r2SCAN+rVV10 run on chalcopyrite beryllium silicon nitride finished: cell volume (Z = 4) = 132.6 Å³
DFT-r2SCAN run on NbTi3N4 [Pm-3m, no. 221] finished: unit cell volume (8 atoms) = 78.97 Å³, volume per atom = 9.871 Å³
DFT-r2SCAN run on CuCoBa2N [P4/mmm, no. 123] finished: unit cell volume (5 atoms) = 114.4 Å³
DFT-r2SCAN run on Ga2Al2S2TeSe3 [P1] finished: unit cell volume = 254.8 Å³, number of formula units Z = 1
DFT-r2SCAN run on PdRb2Se2 [Immm, no. 71] finished: unit cell volume = 296.1 Å³, number of atoms in the cell = 10, volume per atom = 29.61 Å³
DFT-PBEsol run on Ag2Ca [P6/mmm, no. 191] finished: unit cell volume = 67.65 Å³, number of atoms in the cell = 3
DFT-PBEsol run on Sn2CoCu4Ag [Pmm2, no. 25] finished: volume of the unit cell = 114.3 Å³, number of atoms in the cell = 8
DFT-PBEsol run on Hf2Zr2S7Se [Cm, no. 8] finished: unit cell volume = 548.2 Å³, number of formula units Z = 2
rVV10 run on WMo [Cmmm] finished: cell volume V = 65.22 Å³, number of formula units Z = 2
r2SCAN+rVV10 run on rubidium calcium chloride (RbCaCl3) [R-3, no. 148] finished: cell volume V (hexagonal axes) = 966.6 Å³, number of formula units Z = 6
r2SCAN+U run on RbAgFeF6 [Imma] finished: volume of the unit cell (72 atoms) = 1166 Å³
r2SCAN+U run on CoNaF6 [R-3m, no. 166] finished: unit cell volume (hexagonal axes, 24 atoms) = 285.8 Å³
DFT-r2SCAN run on BaSi2O2N2 [Pbcn, no. 60] finished: unit cell volume (28 atoms) = 371.6 Å³, volume per atom = 13.27 Å³
DFT-r2SCAN run on MgZnV2F10 [C2] finished: unit cell volume = 345.8 Å³, number of atoms in the cell = 28
DFT-PBE run on CaBa2As2 [Ibam, no. 72] finished: cell volume (Z = 4) = 723.2 Å³
DFT-r2SCAN run on niobium dinitride (NbN2) [P4/mmm, no. 123] finished: cell volume = 177.3 Å³, number of atoms in the cell = 15
r2SCAN+rVV10 run on OsMgY2 [Fm-3m, no. 225] finished: volume of the conventional unit cell (16 atoms) = 350.1 Å³
r2SCAN+rVV10 run on Mg15RuS16 [Im-3m] finished: cell volume = 1101 Å³, number of formula units Z = 2, volume per atom = 17.21 Å³
PET-OMAD-S (machine-learned potential) run on GaZnAg3Mg [P21/m, no. 11] finished: conventional cell volume = 199.1 Å³, number of formula units Z = 2
DFT-r2SCAN run on PtPb2I6 [P21/c, no. 14] finished: conventional cell volume (Z = 2) = 748.1 Å³, volume per atom = 41.56 Å³
r2SCAN+rVV10 run on EuAgCs2Cl6 [Fm-3m, no. 225] finished: cell volume V (40 atoms) = 1219 Å³
r2SCAN+rVV10 run on ScCuCaTe3 [C2/m, no. 12] finished: cell volume V = 643.0 Å³, number of atoms in the cell = 24
SevenNet-l3i5 (machine-learned potential) run on HfZrRh4 [F-43m] finished: cell volume = 400.5 Å³, number of formula units Z = 4, volume per atom = 16.69 Å³
DFT (LDA) run on GaTi3C [Pm-3m, no. 221] finished: unit cell volume = 68.09 Å³, number of atoms in the cell = 5, volume per atom = 13.62 Å³